formula  space group  functional  remark  result
Ba2CuSi2O7  P-42_1m  PBEsol  other calculations of this phase find no net moment  magnetic moment per formula unit 1.00 μB
VNi4Pt  F-43m  r2SCAN  -  net magnetic moment per formula unit 1.01 μB
NaMgBr3  R-3  r2SCAN+rVV10  -  magnetic moment 0.00 μB/formula unit
W2Si2O7  C2/m  r2SCAN+U  -  total spin moment 0.00 μB/formula unit
CaN4  P4/mbm  r2SCAN  -  total spin moment 0.00 μB per formula unit
Al7C  P-1  r2SCAN  -  total magnetic moment per formula unit 0.00 μB
Na3W7N12  P-31m  r2SCAN  -  magnetic moment per formula unit 0.00 μB
RbTiF5  Pmma  r2SCAN  -  net moment per formula unit 0.00 μB
Y2Ni2O5  Pnma  r2SCAN+U  -  total magnetic moment per formula unit 0.00 μB
Co2B  I4/mcm  vdW-DF2  -  net moment 1.89 μB/formula unit
ZrNbFeCo3  R3m  mBEEF  doubtful; another spin order may be lower  magnetic moment per formula unit 4.20 μB
UPt4Sn  F-43m  PBEsol+SOC  another spin order may be lower  magnetic moment per formula unit 1.58 μB
Ca2ThTe4  Cmmm  r2SCAN+rVV10  -  net magnetic moment 0.00 μB/formula unit
SnGeO4  P-42_1m  HSE06  -  magnetic moment 0.00 μB/formula unit
WNi2Ir  I4/mmm  r2SCAN  -  net magnetic moment 0.00 μB/formula unit
CdGaAlTe4  I-4  r2SCAN  -  total magnetic moment per formula unit 0.00 μB
KNiH9C2O10  P-1  r2SCAN+U  -  total magnetic moment 2.00 μB/formula unit
Sr2CaRuO6  Fm-3m  LDA  not the ground state  total spin moment 0.00 μB/formula unit
PbCu6O8  Fm-3m  r2SCAN  -  total spin moment 0.00 μB per formula unit
L12 USn3  -  PBEsol  not the ground state; doubtful  total magnetic moment per formula unit 1.24 μB
AgNiPS4  Pna21  r2SCAN+rVV10  -  total magnetic moment 0.00 μB/formula unit
Zr2AsTe2  R-3m  r2SCAN+rVV10  -  total magnetic moment 0.00 μB/formula unit
Gd3AlN  Pm-3m  r2SCAN  -  net magnetic moment per formula unit 21.78 μB
C15H11MnN12  P-1  r2SCAN+rVV10  -  total magnetic moment 4.00 μB/formula unit